Calculated properties

crystal, space group, case, method, remark, result, lab value
Al2S3, -, "Zn substituting for Al (6-fold site) in a sheet, 1 in 8", EV93, -, total magnetic moment per cell 1 μB; maximum spin magnetic moment on a single atom 0.195 μB, -
Mn₅Pd₃, Cmmm, -, "r²SCAN, by a search for non-collinear orders", -, net moment μ_net with unconstrained spin directions 3.07 μB per formula unit, -
Li₂Mn₂OF₆, P1̄, -, r²SCAN+U, -, local magnetic moment on O -0.11 μB, -
CaIn2O4, Cmcm, -, r2SCAN, -, single-crystal elastic constant C11 292 GPa; single-crystal elastic constant C12 85.3 GPa; single-crystal elastic constant C13 82.2 GPa; single-crystal elastic constant C22 264 GPa; single-crystal elastic constant C23 122 GPa; single-crystal elastic constant C33 248 GPa, -
La3Si3Cl2, C2/m, "(51-2) surface, ending in SiCl over La2Si2Cl", r²SCAN+rVV10, -, WF 3.10 eV, -
K₃U₃GeS₈, R3̄m, -, r²SCAN+rVV10, -, DOS-weighted average of E − EF over occupied Ge 4s states -6.73 eV; occupation n_4p per Ge atom 1.7; occupation n_3p per S atom 4.6; DOS-weighted average of E − EF over occupied S 3p states -3.38 eV, -
TmCu2Ge2, I4/mmm, -, r2SCAN, -, plasma frequency 4.73 eV; root-mean-square Fermi velocity 8.47 ×10⁵ m/s; product of resistivity and mean free path 19.4 ×10⁻¹⁶ Ω m²; smallest principal plasma frequency 4.25 eV; ħω_p (max) 4.96 eV; best-axis ρλ 18.9 ×10⁻¹⁶ Ω m², -
Sr₂Ti₇O₁₆, R3̄, -, r2SCAN, -, mean phonon frequency ⟨ω⟩ for Sr atoms 165 1/cm; mean phonon frequency ⟨ω⟩ for Ti atoms 290 1/cm; mean phonon frequency ⟨ω⟩ for O atoms 443 1/cm, -
Y₆C₂TeSe₃, C2/m, -, r2SCAN, -, EFG tensor eigenvalue Vzz for C -0.66 ×10²¹ V/m²; carbon electric field gradient (EFG) asymmetry parameter 0.18; EFG tensor eigenvalue Vzz for Te 7.99 ×10²¹ V/m²; tellurium electric field gradient (EFG) asymmetry parameter 0.20, -
InGa3O6, Cm, interstitial H, HSE06, "The perfect crystal gains by a distortion that a defect or a carrier set off in another calculation, so it is probably unstable at 0 K, and these numbers are for the undistorted form", charge-state transition level (+1/0) referenced to the VBM 3.33 eV; charge-state transition level (+1/0) under the CBM 0.02 eV, -
CrSb₂S₆, C2/m, at 300 K, r²SCAN+rVV10, -, median group speed of heat-carrying modes in the direction of best heat conduction 2.2 km/s; median lifetime of heat-carrying phonons along the direction of highest thermal conductivity 11 ps, -
SmPS, Pnma, -, r2SCAN, -, V/N 21.2 Å³ per atom, -
HfZrOs₄Si₂, P4/mmm, -, r2SCAN, -, shear elastic modulus 114 GPa; Young's modulus 299 GPa, -
SrLa₃MgAlO₈, Amm2, -, r2SCAN, -, me*[100] 0.54 mₑ; electron effective mass along b 0.54 mₑ; electron effective mass along the c axis 0.85 mₑ, -
Sc₅PtZn₄, P4/mmm, -, r2SCAN, -, "abs. cross section per particle volume (small sphere in water, 400–700 nm) 20 μm²/μm³; abs. cross section per particle volume (small sphere in water, 700–1350 nm) 7.7 μm²/μm³", -
La₂Au₂Al₃, C2/m, -, r2SCAN, -, V/N 22.2 Å³ per atom, -
Nb₆Co₇ μ phase, -, -, r2SCAN, -, density of states at the Fermi level 0.88 per eV per atom, -
In₂Ga₃O₆N, P6₃mc, -, r2SCAN, -, shear elastic modulus 85 GPa; Young's modulus 222 GPa, -
glassy HfO₂-TiO₂-TeO₂ (molar ratio 18:7:75), -, -, r²SCAN+rVV10, a learned potential made the glass, phonon heat capacity Cv(100 K) in the harmonic approximation 0.169 J/(g K); phonon heat capacity Cv(150 K) in the harmonic approximation 0.238 J/(g K); phonon heat capacity Cv(200 K) in the harmonic approximation 0.289 J/(g K); phonon heat capacity Cv(250 K) in the harmonic approximation 0.327 J/(g K); phonon heat capacity Cv(300 K) in the harmonic approximation 0.355 J/(g K); phonon heat capacity Cv(400 K) in the harmonic approximation 0.391 J/(g K), -
NbCl₅, P2₁/c, -, r²SCAN+rVV10, -, shear elastic modulus 7.6 GPa; Young's modulus 19.0 GPa; Poisson's coefficient ν 0.24; density 2.86 g/cm³; K 12.3 GPa; elastic anisotropy index Aᵁ 0.85, "NbCl5 (monoclinic, C2/m): density = 2.78 g/cm³ (calculated from X-ray cell)"
NaZn₄P₃, R3̄m, -, r2SCAN, -, minimum Zn–P interatomic distance 2.34 Å; minimum Na–P interatomic distance 3.03 Å, -
AuBi, Cmcm, -, LDA, -, lowest Γ-point phonon frequency excluding acoustic modes (imaginary reported as negative) 50.99 1/cm, -
Cu₃BeTe₄, I4̄2m, -, r²SCAN+rVV10, -, total magnetic moment per atom 0.00 μ_B/atom, -
Co₂RhGa₃, P4/mmm, -, r2SCAN, -, "CIELAB lightness L* 75; CIE a* 0.00; CIELAB b* (+ yellow, − blue) 7; C* (CIELAB color) 7", -
rocksalt YbSe, -, -, BLYP, -, C33 105 GPa; C44 28.0 GPa; C66 28.0 GPa, -
Ta₈O₁₃(SO₄)₈, R3̄, -, HSE06, -, calculated direct band gap 2.14 eV; calculated band gap with SOC 2.02 eV, -
CsTlF₂, C2/m, "(001) surface, 5.4 Å film", r2SCAN, -, specific surface energy 0.18 J/m2, -
SrHg₂In, Fm3̄m, -, r²SCAN+rVV10, -, compression modulus 45 GPa, -
RbLiBeH₄, P2₁/m, -, HSE06, -, calculated direct band gap 6.08 eV; calculated band gap with SOC 5.99 eV, -
LaScTeO₆, P3̄1c, "(101̄2) surface, top layer O, then 2 O", r2SCAN, -, outward shift δz of outer O atoms with respect to mid-slab -0.03 Å, -
IrCuAl₄, C2/m, -, r²SCAN+SOC, -, calculated VBM–CBM gap 0.00 eV, -
TaNiRhPt, I4̄m2, -, r2SCAN, -, "CIELAB lightness L* 78; CIE a* -2; CIELAB b* (+ yellow, − blue) -4; C* (CIELAB color) 5", -